DFT results

- hexagonal Al1 C2 In1 Nb4 in No. 187: DFT-r2SCAN wavelength (dip in reflectance) 630 nm, reflectance (dip in reflectance) 43 %
- MgPdIn4 in I4/mcm: DFT-r2SCAN wavelength (dip in reflectance) 700 nm, reflectance (dip in reflectance) 69 %
- cubic Sb3 Ti4 in No. 220: DFT-r2SCAN wavelength (dip in reflectance) 520 nm, reflectance (dip in reflectance) 39 %
- tetragonal La1 Mg2 Ni2 in No. 139: DFT-r2SCAN wavelength (dip in reflectance) 530 nm, reflectance (dip in reflectance) 58 %
- tetragonal Cu2 Pt2 Y1 in No. 139: DFT-r2SCAN wavelength (dip in reflectance) 410 nm, reflectance (dip in reflectance) 48 %
- hexagonal La10 N3 Si8 in No. 189: DFT-r2SCAN wavelength (dip in reflectance) 510 nm, reflectance (dip in reflectance) 39 %
- Ag2Zn9Al in P4/mmm: DFT-r2SCAN wavelength (dip in reflectance) 470 nm, reflectance (dip in reflectance) 75 %
- orthorhombic Au3 Ba4 In1 in No. 25: DFT-r2SCAN wavelength (dip in reflectance) 400 nm, reflectance (dip in reflectance) 27 %